Computed values

Calculations on In$_{6}$ZrLi in P4/mmm with r²SCAN yield a formation energy from the elements of -0.25 eV per atom.

With MACE-MPA-0 (machine-learned potential), we obtain for Ag3AuHg4S4 in P-1 a formation energy from the elements of -0.10 eV per atom.

With mBEEF, we obtain for Zn$_{2}$AuPd$_{5}$Ca$_{8}$ in Fmm2 (Fmm2 atomic arrangement with 33% mixed pairs) (remark: doubtful: it includes the strain energy of another functional's geometry) a formation energy from the elements of -0.66 eV per atom.

With r²SCAN+U, we obtain for Cu$_{2}$AgCaF$_{8}$ in I$\bar{4}$ a formation energy from the elements of -2.24 eV per atom.

Calculations on ordered YHf$_{0.5}$Zr$_{0.5}$Zn$_{6}$ in P$\bar{6}$m2 with MACE-MPA-0 (machine-learned potential) yield a formation energy from the elements of -0.28 eV per atom.

Calculations on Li2ReO3 in R-3c with r²SCAN yield a formation energy from the elements of -1.85 eV per atom.

Calculations on CdAg$_{2}$SiSe$_{2}$Te$_{2}$ in Cm with TM (remark: doubtful: it includes the strain energy of another functional's geometry) yield a formation energy from the elements of -0.15 eV per atom.

With r²SCAN, we obtain for In$_{2}$SiO$_{3}$ in P$\bar{1}$ a formation energy from the elements of -1.99 eV per atom.